Mn3F7 (space group P-1, no. 2) by r²SCAN+U => mass density 3.92 g/cc, E_compound − E_competing phases 17 meV/atom